Calculated properties

Q: What does r2SCAN+rVV10 give for orthorhombic AuSn<sub>4</sub>(010) on a chalcopyrite AgInTe<sub>2</sub>(001) substrate?
A: The minimum interfacial distance is 2.64 angstrom and the potential step due to the interface dipole is -1.13 eV.

Q: What does r2SCAN+rVV10 give for tetragonal YSi<sub>2</sub>(001) on a cubic SrZrO<sub>3</sub>(100) substrate?
A: The minimum interfacial distance is 2.29 angstrom and the potential step due to the interface dipole is 1.90 eV.

Q: What does r2SCAN+rVV10 give for Cmce CoGe2(110) on I-42d CdGeAs2(100)?
A: The minimum interfacial distance is 2.24 angstrom.

Task: estimate the r2SCAN+rVV10 result for tetragonal Sn(100) on an orthorhombic Te<sub>2</sub>SO<sub>7</sub>(110) substrate.
Answer: minimum interfacial distance 2.13 angstrom and potential step due to the interface dipole -1.27 eV